{"compound": "YRuGaSb3", "space_group": "P4/nmm, no. 129", "method": "r2SCAN+rVV10", "crystallographic density D_x [g/cm³]": 7.39, "energy relative to competing phases [meV per atom]": 190, "cohesive energy E_c [eV atom⁻¹]": 4.22, "Fermi-level density of states [per eV per atom]": 0.28}
{"compound": "NbIrZn", "space_group": "P-62m", "system": "(10-10) surface", "method": "RPA, on RPBE's structures", "ΔE_ads of CO at the RPA level [eV]": -2.00}
{"compound": "monoclinic Dy2O3", "space_group": "C2/m", "system": "Mg on Dy's site, site 4i at 0.47 0 0.19", "method": "r2SCAN with HSE06 band edges", "full width at half maximum of the emission band at 300 K for electron capture at charge 0 [eV]": 0.63}
{"compound": "Sr3Pt7In2", "space_group": "R-3m", "method": "r2SCAN", "mean Bader basin volume V_Bader of Sr [Å^3]": 17.7, "mean Bader basin volume V_Bader of Pt [Å^3]": 22.7, "mean Bader basin volume V_Bader of In [Å^3]": 16.7}